compound	symmetry	system	method	remark	result
WO₃	P2₁/c	Na interstitial, in the growth limit that most favours this defect	r²SCAN with HSE06 band edges	-	formation energy at the VBM for charge state +1 -2.72 eV; formation energy at the VBM for charge state 0 0.35 eV
Ba4AgAuO6	Cmcm	Sr on Ag's site, in the growth that favours it most	r²SCAN with HSE06 band edges	-	formation energy at the VBM for charge state +1 0.24 eV; formation energy at the VBM for charge state -1 4.58 eV
Ge₄SeS₃	P-1	Nd substituting for Ge, Wyckoff position 2i (0.38, 0.25, 0.88), at the chemical potential limit that most favours the defect	r²SCAN+rVV10 with HSE06 band edges	further charges may be stable	formation energy at the VBM for charge state +1 0.36 eV; formation energy at the VBM for charge state 0 1.98 eV
Cu₂CdGeTeS₃	Cm	Li substituting for Cd, in the growth limit that most favours this defect	r²SCAN with HSE06 band edges	-	formation energy at the VBM for charge state 0 0.78 eV; formation energy at the VBM for charge state -1 0.83 eV
beta-SnSe	Cmcm	Se vacancy, in the growth that favours it most	r²SCAN+rVV10 with HSE06 band edges	further charges may be stable; By its imaginary polar vibration the perfect crystal would distort at 0 K, and these numbers are for the undistorted form	formation energy at the VBM for charge state +2 0.79 eV; formation energy at the VBM for charge state +1 1.26 eV; formation energy at the VBM for charge state 0 1.31 eV
brannerite-type ZnV2O6	C2/m	interstitial V, in the growth that favours it most	r²SCAN with HSE06 band edges	further charges may be stable	formation energy at the VBM for charge state +5 -8.58 eV; formation energy at the VBM for charge state +4 -6.85 eV; formation energy at the VBM for charge state +3 -4.70 eV; formation energy at the VBM for charge state +2 -2.74 eV
Ca₂MgAs₂	Cmc2₁	Mg self-interstitial, in the growth limit that most favours this defect	r²SCAN+rVV10 with HSE06 band edges	further charges may be stable	formation energy at the VBM for charge state +2 -1.61 eV; formation energy at the VBM for charge state +1 0.20 eV; formation energy at the VBM for charge state 0 2.07 eV
1T-HfSe₂	-	As substituting for Se, in the growth limit that most favours this defect	r²SCAN+rVV10 with HSE06 band edges	further charges may be stable	formation energy at the VBM for charge state +1 1.57 eV; formation energy at the VBM for charge state -1 1.58 eV